Calculated properties

Formula  Space group  Method  Result
Ra3Ge2Po6  R-3c  r²SCAN  net moment 0.00 μB/formula unit
Zn3Ni2Ca  P6/mmm  r2SCAN+rVV10  net magnetic moment 0.00 μB per formula unit
Sn3Se4  R-3m  r²SCAN  total magnetic moment 0.00 μB/formula unit
Rh6YbP4  P-6  r²SCAN  total magnetic moment 0.00 μB per formula unit